With DFT (PBEsol), we obtain for TaBa$_2$RbO$_5$ (#71) (remark: without LO-TO splitting) a highest zone-center phonon frequency of 671 cm-1.